Calculated properties

## Ni5 Se1 Ta3 (P4/nmm, #129)
r²SCAN+rVV10 results
net magnetic moment: 0.00 μB per atom

## As3 Np1 Rh4 (P4/mmm, #123)
PBE results
net magnetic moment: 0.00 μB per atom

## Au1 H1 Sr1 (P4/nmm, #129)
r²SCAN results
net magnetic moment: 0.00 μB per atom

## YBiV2O8 (I-4)
r²SCAN+rVV10 results
net magnetic moment: 0.00 μB per atom

## Ba1 K1 O6 Os1 Ti1 (P4/nmm, #129)
r²SCAN+U results
net magnetic moment: 0.00 μB per atom

## Ac2Hf3O9 (Imm2)
r²SCAN results
net magnetic moment: 0.00 μB per atom

## H2 Zn1 Zr2 (I4/mmm, #139)
r²SCAN results
net magnetic moment: 0.00 μB per atom

## Rb2SiF6 (P63mc)
r²SCAN results
net magnetic moment: 0.00 μB per atom

## Ca1 H4 Rb2 (I4/mmm, #139)
PBE results
net magnetic moment: 0.00 μB per atom

## TlDy2SCl5 (C2/c)
PBE results
remark: 4f moments left out
net magnetic moment: 0.00 μB per atom

## Hg1 Mg3 Sr4 (Im-3m, #229)
r²SCAN results
net magnetic moment: 0.00 μB per atom

## Cs3 Fe2 O30 W9 (P1, #1)
r²SCAN+U results
remark: the magnetic order is undecided
net magnetic moment: 0.02 μB per atom

## orthorhombic indium monosulfide
optB86b-vdW results
net magnetic moment: 0.00 μB per atom

## Ga3 Pd2 (P-3m1, #164)
r²SCAN results
net magnetic moment: 0.00 μB per atom

## Cs2 Fe1 Mn3 Sb4 (Cmme, #67)
r²SCAN results
net magnetic moment: 0.00 μB per atom

## Cu3 Na1 S2 (C2/m, #12)
r²SCAN+rVV10 results
net magnetic moment: 0.00 μB per atom

## A15 Nb3Ir
r²SCAN results
net magnetic moment: 0.00 μB per atom

## N3 V1 Zn2 (Cmc2_1, #36)
r²SCAN+D4 results
net magnetic moment: 0.00 μB per atom

## 2H-tungsten disulphide (P6_3/mmc, #194)
r²SCAN+rVV10 results
net magnetic moment: 0.00 μB per atom

## Cu2 O5 W1 (P-1, #2)
r²SCAN results
net magnetic moment: 0.00 μB per atom

## B1 La3 Mo1 O9 (P6_3, #173)
r²SCAN+rVV10 results
net magnetic moment: 0.00 μB per atom

## VPtIn (F-43m)
PBE results
net magnetic moment: 0.00 μB per atom

## body-centered cubic niobium metal
PBE results
net magnetic moment: 0.00 μB per atom

## Cs1 Ta1 Te3 (P6_3/mmc, #194)
r²SCAN+rVV10 results
net magnetic moment: 0.00 μB per atom